| Formula | Functional | Remark | Result |
|---|---|---|---|
| NiAl (110)/ReB$_2$ (11$\bar{2}$0) stack | r²SCAN+rVV10 | - | ideal work of separation (W$_{sep}$) 4.17 J/m^2; work of adhesion (capped at twice the metal surface energy) 4.00 J/m^2; equilibrium contact angle 0 degrees; separation between the metal and substrate slabs 1.84 Å |
| fcc Al (100)/orthorhombic InBr (010) stack, lattice match 2 | r²SCAN+rVV10 | this method failed a lab check: work of separation | separation work 0.461 J/m^2 |
| hexagonal Ru (10$\bar{1}$0)/hexagonal Re (10$\bar{1}$0) stack, lattice match 4 | r²SCAN+rVV10 | - | separation work 7.14 J/m^2; d$_{min}$ (film–substrate) 2.68 Å; contact potential 0.00643 eV |
| orthorhombic YF$_3$ (101)/rhombohedral InSe (0001) stack | r²SCAN+rVV10 | - | separation work 0.31 J/m^2; d$_{min}$ (film–substrate) 2.86 Å; interface dipole (ID) 0.31 eV |
| tetragonal Ti$_2$N (210)/cubic LaRu$_2$ (111) stack | r²SCAN+rVV10 | - | separation work 3.26 J/m^2; d$_{min}$ (film–substrate) 2.01 Å |
| rhombohedral RbErO$_2$ (10$\bar{1}$4)/half-Heusler LiAlSi (110) stack | r²SCAN+rVV10 | - | separation work 0.82 J/m^2; d$_{min}$ (film–substrate) 1.79 Å; interface dipole (ID) -2.87 eV |
| Cu (111)/WO$_3$ (001) stack | r²SCAN+rVV10 | this method failed a lab check: a work of adhesion's change between two substrates | ideal work of separation (W$_{sep}$) 0.78 J/m^2; work of adhesion (capped at twice the metal surface energy) 0.78 J/m^2; equilibrium contact angle 125 degrees |
| F-43m Li2AgSb(110) on Fd-3m Si(100), fit 2 | r²SCAN+rVV10 | - | separation work 1.58 J/m^2; d$_{min}$ (film–substrate) 2.49 Å; interface dipole (ID) -0.613 eV |
| cubic CeO$_2$ (111)/hexagonal MoS$_2$ (0001) stack | r²SCAN+rVV10 | - | separation work 0.347 J/m^2; d$_{min}$ (film–substrate) 3.00 Å; interface dipole (ID) -0.0495 eV |
| bcc Li (110)/hexagonal LaZn$_5$ (11$\bar{2}$1) stack, lattice match 2 | r²SCAN+rVV10 | - | separation work 1.58 J/m^2; d$_{min}$ (film–substrate) 2.51 Å; contact potential -0.665 eV |
| Pnma NiSi(001) on Cmcm ZrSi2(010) | r²SCAN+rVV10 | - | separation work 3.07 J/m^2; d$_{min}$ (film–substrate) 2.35 Å; contact potential 0.18 eV |
| rhombohedral ZnPtF$_6$ (01$\bar{1}$2)/tetragonal Ca$_3$BN$_3$ (110) stack | r²SCAN+rVV10 | - | separation work 1.43 J/m^2; d$_{min}$ (film–substrate) 2.22 Å |
| tetragonal SnO (001)/cubic SrSe (100) stack | r²SCAN+rVV10 | - | separation work 0.277 J/m^2; d$_{min}$ (film–substrate) 3.54 Å; interface dipole (ID) 0.176 eV |
| Pm-3m Ca3SnO(110) on I-42d CuInSe2(110) | r²SCAN+rVV10 | - | separation work 1.24 J/m^2; d$_{min}$ (film–substrate) 2.86 Å; interface dipole (ID) -2.14 eV |
| hexagonal WN (0001)/pyrochlore Gd$_2$Sn$_2$O$_7$ (110) stack | r²SCAN+rVV10 | this method failed a lab check: work of separation | separation work 1.99 J/m^2 |
| cubic RuS$_2$ (100)/spinel MgIn$_2$S$_4$ (100) stack | r²SCAN+rVV10 | - | separation work 0.785 J/m^2; d$_{min}$ (film–substrate) 2.48 Å; interface dipole (ID) -0.552 eV |
| brownmillerite Ba$_2$In$_2$O$_5$ (100)/orthorhombic BaTiO$_3$ (010) stack | r²SCAN+rVV10 | - | separation work 1.86 J/m^2; d$_{min}$ (film–substrate) 1.93 Å; interface dipole (ID) 0.53 eV |
| orthorhombic TiSi (210)/bcc Mo (100) stack | r²SCAN+rVV10 | - | separation work 3.99 J/m^2; d$_{min}$ (film–substrate) 2.38 Å; contact potential 0.445 eV |
| fcc Au (110)/perovskite LaLuO$_3$ (100) stack | r²SCAN+rVV10 | this method failed a lab check: work of separation | separation work 1.24 J/m^2 |
| bcc W (110)/mullite-type Bi$_2$Al$_4$O$_9$ (010) stack | r²SCAN+rVV10 | this method failed a lab check: work of separation | separation work 1.76 J/m^2 |
| orthorhombic SrN$_6$ (113)/tetragonal CuInS$_2$ (101) stack | r²SCAN+rVV10 | - | separation work 0.652 J/m^2; d$_{min}$ (film–substrate) 2.32 Å; interface dipole (ID) -1.34 eV |
| Ag (111)/C-terminated W$_2$C (110) stack | r²SCAN+rVV10 | - | ideal work of separation (W$_{sep}$) 2.03 J/m^2; work of adhesion (capped at twice the metal surface energy) 2.03 J/m^2; equilibrium contact angle 50.3 degrees; separation between the metal and substrate slabs 2.11 Å |
| P4/nmm TmOI(001) on P4/nmm BaHfN2(001) | r²SCAN+rVV10 | - | separation work 0.29 J/m^2; d$_{min}$ (film–substrate) 3.67 Å; interface dipole (ID) 0.45 eV |
| bcc Li (110)/cubic LuPd (110) stack | r²SCAN+rVV10 | - | separation work 1.65 J/m^2; d$_{min}$ (film–substrate) 2.81 Å; contact potential -0.148 eV |
| orthorhombic Pd$_3$B (001)/cubic InSb (110) stack | r²SCAN+rVV10 | this method failed a lab check: work of separation | separation work 1.60 J/m^2 |
| fcc Au (110)/cubic BaZrO$_3$ (100) stack, lattice match 3 | r²SCAN+rVV10 | this method failed a lab check: work of separation | separation work 1.17 J/m^2 |
| cubic CdS (111)A/trigonal MgO$_2$H$_2$ (0001) stack | r²SCAN+rVV10 | - | separation work 0.42 J/m^2; d$_{min}$ (film–substrate) 2.30 Å; interface dipole (ID) 1.32 eV |
| P63/mmc Ti(0001) on P-6m2 GaSe(0001) | r²SCAN+rVV10 | this method failed a lab check: work of separation | separation work 2.04 J/m^2 |
| orthorhombic ScAlN$_2$ (010) [wurtzite (10-10)]/orthorhombic MgSiN$_2$ (100) stack | r²SCAN+rVV10 | - | separation work 3.99 J/m^2; d$_{min}$ (film–substrate) 1.82 Å; interface dipole (ID) -1.98 eV |
| hexagonal MoC (10$\bar{1}$1)/rhombohedral Bi$_2$Te$_3$ (0001) stack | r²SCAN+rVV10 | this method failed a lab check: work of separation | separation work 1.40 J/m^2 |
| tetragonal MoO$_2$ (001)/antiperovskite Na$_3$OCl (100) stack | r²SCAN+rVV10 | this method failed a lab check: work of separation | separation work 1.69 J/m^2 |
| rock-salt NaI (100)/trigonal CaMg$_2$Sb$_2$ (10$\bar{1}$1) stack | r²SCAN+rVV10 | - | separation work 0.370 J/m^2; d$_{min}$ (film–substrate) 2.90 Å; interface dipole (ID) -0.482 eV |